Computed values

Q: What does HSE06 + SOC give for mobile electrons in NaGe₃P₃ [Pmc2₁]?
A: The highest power factor over relaxation time (300 K) is 22 ×10¹⁰ W/(m K² s), the highest power factor over relaxation time (600 K) is 55 ×10¹⁰ W/(m K² s) and the highest power factor over relaxation time (900 K) is 82 ×10¹⁰ W/(m K² s).

Q: What does r2SCAN+rVV10 give for C₈H₂₄Cl₂CuN₄O₈ [P1̄]?
A: The formation energy is -0.2 eV per atom.

Task: estimate the r2SCAN meta-GGA result for Rb₆(AsF₆)F₆ [R3̄].
Answer: formation energy -2.6 eV per atom

Q: What does r2SCAN+rVV10 with HSE06 band edges give for the S self-interstitial in GeSeS [P2₁/c]?
A: The emission width at 300 K (electron capture at charge +1) is 0.29 eV.

Task: estimate the rev-vdW-DF2 result for calcite CaCO₃.
Answer: elastic constant C33 86.2 GPa, elastic constant C44 35.0 GPa and elastic constant C66 47.1 GPa
In the lab, it shows a C33 of 84 GPa (calcite), a C44 of 34.05 GPa (calcite, single crystal, 298 K) and a C66 of 43.7 GPa (calcite, single crystal).

Task: estimate the r2SCAN meta-GGA result for Hf2ON2 [C2/m].
Answer: electron mass (along b) 0.33 m_e, electron mass (at 8° from [10−1]) 0.63 m_e and electron mass (at 19° from [101]) 1.7 m_e

Task: estimate the r2SCAN+rVV10 result for a titanium trialuminide (112)/lithium niobate (112̄0) stack.
Answer: shortest distance across 1.80 Å and interface dipole -0.21 eV

Task: estimate the diffusion Monte Carlo on cohesion (with LDA's fixed nodes) result for SrCaMgP₂ [Cmc2₁].
Answer: cohesive energy by diffusion Monte Carlo 3.567 eV per atom

Task: estimate the r2SCAN+U result for Pu₂BrCl₄ [R3̄m].
Answer: reflectance (450 nm) 15 %, reflectance (550 nm) 12 %, reflectance (633 nm) 11 % and reflectance (650 nm) 11 %

Task: estimate the r2SCAN meta-GGA result for Hf₂CoIr [P4/mmm].
Answer: wavelength (dip in reflectance) 460 nm and reflectance (dip in reflectance) 41 %

Q: What does DFT (PBEsol) give for Rh₄Ni [C2/m]?
A: The density of states within about 0.4 eV of the Fermi level is 1.469 states/eV per atom, the spin polarisation near the Fermi level is -6.97 %, the highest zone-centre vibration of the computed cell is 272.0 cm⁻¹ and the largest spin moment on one atom is 0.483 μB.

Task: estimate the SevenNet-0 (machine-learned potential) result for Ba₅SSe₄ [Immm].
Answer: volume 36 Å³ per atom

Task: estimate the HSE06 hybrid DFT result for Sc7Cl12 [R3].
Answer: sizes of the largest moments within atomic spheres (Sc) 0.51 μB

Q: What does BSE on r2SCAN give for CdGaAsS [R3m]?
A: The linear dichroism of the S K edge is 0.08 Mb and the depth of the S K edge's first peak under the conduction band by the Bethe-Salpeter equation is -3.2 eV.

Task: estimate the r2SCAN with HSE06 band edges result for Cl on S's site in Li3BS3 [Pnma] (site 8d at 0.08 0.59 0.24, in the growth that favours it most).
Answer: formation energy with Fermi level in mid gap 1.72 eV

Task: estimate the r2SCAN+rVV10 result for the (130) surface of La2Zn5Al [Cmcm].
Answer: surface energy 1.3 J/m²

Q: What does r2SCAN+rVV10 give for AgIn₃Bi₂ [Cmcm]?
A: The states at the Fermi level is 0.36 per eV per atom.

Task: estimate the r2SCAN meta-GGA result for YGaAl₂N₄ [Pmm2] (same cell size and shape as ScGaAl₂N₄) (remark: without LO-TO splitting).
Answer: highest zone-center phonon frequency 762 cm⁻¹

Q: What does r2SCAN meta-GGA give for Sc5Ge2Sb2 [Cmce]?
A: The volume is 22 Å³ per atom.

Q: What does r2SCAN meta-GGA give for Sc4Rh3Ga [P4/mmm]?
A: The nearest neighbours (Sc–Rh) is 2.77 Å and the nearest neighbours (Sc–Ga) is 2.88 Å.

Task: estimate the r2SCAN meta-GGA result for Ti₃Bi [P2₁/m].
Answer: net magnetic moment 0.0 μB per atom

Q: What does r2SCAN meta-GGA give for Ag₃GaAl₆ [P3̄m1]?
A: The mean Bader basin volume (Ag) is 19.7 Å³, the mean Bader basin volume (Ga) is 18.5 Å³ and the mean Bader basin volume (Al) is 14.5 Å³.

Q: What does r2SCAN+rVV10 give for NpB₂O₆ [C2]?
A: The electron mass (along b) is 42 m_e.

Task: estimate the r2SCAN meta-GGA result for the (213) surface of PdPt3 [I4/mmm].
Answer: work function 5.4 eV